DFT results

DFT (PBEsol) predicts that hexagonal PdPtGe (P6_3mc, no. 186) has a volume of the conventional unit cell (Z = 2) of 93.85 Å³ and a volume per atom of 15.64 Å³.
PET-OMAD-S (machine-learned potential) predicts that tetragonal HfWGe2Si2 (P4mm, no. 99) has a volume of the conventional unit cell (6 atoms) of 91.71 Å³.
SCAN gives Au3Ag2 (P4/mmm) a volume of the conventional unit cell (Z = 2) of 171.6 Å³.
MACE-MPA-0 (machine-learned potential) gives orthorhombic hafnium silicate (Pmc2_1, no. 26) a volume of the conventional unit cell of 208.7 Å³ and a number of atoms in the cell of 12.
AM05 predicts that rhombohedral lanthanum scandate (R3c, no. 161) has a volume of the conventional unit cell (hexagonal axes) of 394.3 Å³, a number of atoms in the cell of 30 and a volume per atom of 13.14 Å³.
hybrid DFT (HSE06) predicts that fergusonite yttrium tantalate (C2/c, no. 15) has a volume of the conventional unit cell (Z = 4) of 293.3 Å³.
DFT (PBEsol) gives orthorhombic NbSnS4 (Cmmm, no. 65) a volume of the conventional unit cell (Z = 2) of 260.0 Å³ and a volume per atom of 21.66 Å³.
DFT (r2SCAN) gives cubic Mg3La (Pm-3m, no. 221) a volume of the conventional unit cell (Z = 1) of 113.0 Å³ and a volume per atom of 28.24 Å³.